{"formula": "Pd2Ni2Pt4Zn", "sg": "Imm2, #44", "case": "in the unit cell of MgPt4Ni2Pd2", "xc": "PBEsol+DMFT", "electronic heat capacity coefficient γ [mJ/(mol K²)]": 43.812}
{"formula": "LiLa2Pt4Ge3", "sg": "P-4m2", "xc": "DFT (r2SCAN)", "energy above hull [meV/atom]": 0.0, "cohesive energy [eV/atom]": 5.41, "states at Fermi level [per eV per atom]": 0.47, "unenhanced Sommerfeld coefficient [mJ/(mol K²)]": 11.0, "density [g/cm³]": 11.13, "formation energy with spin-orbit coupling [eV/atom]": -1.007}
{"formula": "BiAuSc2O6", "sg": "Cm", "xc": "PET-MAD, harmonic, on a structure that the potential relaxed and DFT didn't", "ratio of the lowest phonon gap's upper edge to its lower (1 if there is no gap) by a learned potential": 1, "zero-point energy by a learned potential [meV per atom]": 59.9, "vibrational entropy at 298 K by a learned potential [J/(mol K)]": 221}
{"formula": "CaCu5-type Pt5Sr", "xc": "r2SCAN+rVV10, harmonic", "highest phonon by r2SCAN with dispersion forces [cm⁻¹]": 237, "vibrational entropy at 298 K by r2SCAN with dispersion forces [J/(mol K)]": 248.4, "frequency of the most imaginary phonon by r2SCAN with dispersion forces (negative, or 0 if there is none) [cm⁻¹]": 0, "root-mean-square displacement of Pt along one axis at 0 K by r2SCAN with dispersion forces [Å]": 0.02994, "mean force constant of Pt by r2SCAN [N/m]": 195, "root-mean-square displacement of Pt along one axis at 298 K by r2SCAN [Å]": 0.072}
{"formula": "HfCrO5", "sg": "P41212, #92", "xc": "PET-MAD, harmonic, at constant volume, on a structure that the potential relaxed and DFT didn't", "harmonic heat capacity at 298 K by a learned potential [J/(mol K)]": 125.3}
{"formula": "AlNbFe2", "sg": "P4/mmm, #123", "xc": "DFT (r2SCAN)", "energy above hull [meV/atom]": 71, "cohesive energy [eV/atom]": 5.00, "states at Fermi level [per eV per atom]": 0.37, "unenhanced Sommerfeld coefficient [mJ/(mol K²)]": 3.52, "density [g/cm³]": 7.08}
{"formula": "Ga2PtCoO6", "sg": "Pnnm, #58", "xc": "PET-OMat, harmonic, on a structure that the potential relaxed and DFT didn't", "ratio of the lowest phonon gap's upper edge to its lower (1 if there is no gap) by a learned potential": 1, "zero-point energy by a learned potential [meV per atom]": 66.8, "vibrational entropy at 298 K by a learned potential [J/(mol K)]": 187}
{"formula": "InScY2C", "sg": "P4/mmm, #123", "xc": "DFT (r2SCAN)", "energy above hull [meV/atom]": 18, "cohesive energy [eV/atom]": 5.17, "states at Fermi level [per eV per atom]": 0.10, "unenhanced Sommerfeld coefficient [mJ/(mol K²)]": 1.15, "density [g/cm³]": 5.25}